DFT results

ScMg2TiCu4 (space group P4/mmm) was studied in r2SCAN meta-GGA, where its distance between the nearest magnesium and copper atoms equals 2.63 angstrom, its distance between the nearest titanium and copper atoms equals 2.63 angstrom and its distance between the nearest scandium and copper atoms equals 2.78 angstrom.

InZn2Mg8 (space group C2/m) was studied in r2SCAN meta-GGA, where its distance between the nearest magnesium and zinc atoms equals 2.68 angstrom and its distance between the nearest magnesium and indium atoms equals 2.96 angstrom.

Ga4CuBa3 (space group Pmmn) was studied in r2SCAN meta-GGA, where its distance between the nearest copper and gallium atoms equals 2.56 angstrom and its distance between the nearest barium and copper atoms equals 3.15 angstrom.

CuAgLiF6 (space group C2/c) was studied in r2SCAN meta-GGA, where its distance between the nearest copper and fluorine atoms equals 1.86 angstrom, its distance between the nearest lithium and fluorine atoms equals 1.93 angstrom and its distance between the nearest silver and fluorine atoms equals 2.10 angstrom.

Within r2SCAN meta-GGA, Gd2O2(CO3) (space group Cmcm) is found to have a distance between the nearest carbon and oxygen atoms of 1.27 angstrom and a distance between the nearest gadolinium and oxygen atoms of 2.32 angstrom.

Within r2SCAN meta-GGA, Ga2PtPdLa (space group P4/nmm) is found to have a distance between the nearest platinum and gallium atoms of 2.49 angstrom, a distance between the nearest palladium and gallium atoms of 2.52 angstrom and a distance between the nearest lanthanum and gallium atoms of 3.32 angstrom.

Within r2SCAN meta-GGA, AlCa (space group I4/mmm) is found to have a dNN(Al–Al) of 2.75 angstrom and a distance between the nearest calcium and aluminum atoms of 3.24 angstrom.

Sc4SbTe4 (space group C2/m) was studied in r²SCAN+rVV10, where its distance between the nearest scandium and antimony atoms equals 2.89 angstrom and its distance between the nearest scandium and tellurium atoms equals 2.89 angstrom.

Within r2SCAN meta-GGA, Al2Pt9W (space group P4/mmm) is found to have a distance between the nearest platinum and aluminum atoms of 2.69 angstrom, a dNN(Pt–Pt) of 2.75 angstrom and a distance between the nearest tungsten and platinum atoms of 2.75 angstrom.

Within r2SCAN meta-GGA, Mg5Sc (space group P4/mmm) is found to have a dNN(Mg–Mg) of 3.09 angstrom and a distance between the nearest scandium and magnesium atoms of 3.16 angstrom.

Ba12RhPd6 (space group R-3) was studied in r2SCAN meta-GGA, where its distance between the nearest barium and rhodium atoms equals 3.01 angstrom and its distance between the nearest barium and palladium atoms equals 3.10 angstrom.

Within r²SCAN+rVV10, TaSe2 (space group P-1) is found to have a distance between the nearest tantalum and selenium atoms of 2.51 angstrom.

Within r2SCAN meta-GGA, KCeCO7P (space group P2_1) is found to have a distance between the nearest carbon and oxygen atoms of 1.24 angstrom, a distance between the nearest phosphorus and oxygen atoms of 1.53 angstrom, a distance between the nearest cerium and oxygen atoms of 2.24 angstrom and a distance between the nearest potassium and oxygen atoms of 2.63 angstrom.

Within r2SCAN meta-GGA, Ga8Cu3Ca3 (space group C2/m) is found to have a distance between the nearest copper and gallium atoms of 2.46 angstrom, a dNN(Ga–Ga) of 2.62 angstrom and a distance between the nearest calcium and gallium atoms of 2.99 angstrom.

Ga2MnNb6 (space group P-62m) was studied in r2SCAN meta-GGA, where its distance between the nearest niobium and manganese atoms equals 2.49 angstrom and its distance between the nearest niobium and gallium atoms equals 2.74 angstrom.

Within r2SCAN meta-GGA, Ga2AgMg (space group P4/mmm) is found to have a dNN(Ga–Ga) of 2.87 angstrom and a distance between the nearest magnesium and silver atoms of 2.87 angstrom.

AuRh5Ti2 (space group Pbam) was studied in r2SCAN meta-GGA, where its distance between the nearest titanium and rhodium atoms equals 2.62 angstrom, its dNN(Rh–Rh) equals 2.68 angstrom and its distance between the nearest rhodium and gold atoms equals 2.72 angstrom.

CuSbTeO6 (space group P-31c) was studied in r2SCAN meta-GGA, where its distance between the nearest tellurium and oxygen atoms equals 1.96 angstrom, its distance between the nearest antimony and oxygen atoms equals 2.01 angstrom and its distance between the nearest copper and oxygen atoms equals 2.26 angstrom.

Zn2MgGd (space group Fm-3m) was studied in r2SCAN meta-GGA, where its distance between the nearest gadolinium and zinc atoms equals 2.96 angstrom and its distance between the nearest magnesium and zinc atoms equals 2.96 angstrom.

TlCsSe4 (space group Cm) was studied in r²SCAN+rVV10, where its dNN(Se–Se) equals 2.34 angstrom, its distance between the nearest thallium and selenium atoms equals 3.10 angstrom and its distance between the nearest cesium and selenium atoms equals 3.62 angstrom.

Within r2SCAN meta-GGA, Ga2Zn7Cu2 (space group C2/m) is found to have a dNN(Zn–Zn) of 2.43 angstrom, a distance between the nearest copper and zinc atoms of 2.50 angstrom and a distance between the nearest copper and gallium atoms of 2.62 angstrom.

CsMoO11N3 (space group C2) was studied in r2SCAN meta-GGA, where its distance between the nearest nitrogen and oxygen atoms equals 1.21 angstrom, its distance between the nearest molybdenum and oxygen atoms equals 1.68 angstrom and its distance between the nearest cesium and oxygen atoms equals 3.12 angstrom.

NaNpSe2 (space group R-3m) was studied in r²SCAN+rVV10, where its distance between the nearest neptunium and selenium atoms equals 2.95 angstrom and its distance between the nearest sodium and selenium atoms equals 3.03 angstrom.

La2GeB2O8 (space group Pbcn) was studied in r2SCAN meta-GGA, where its distance between the nearest boron and oxygen atoms equals 1.43 angstrom, its distance between the nearest germanium and oxygen atoms equals 1.73 angstrom and its distance between the nearest lanthanum and oxygen atoms equals 2.38 angstrom.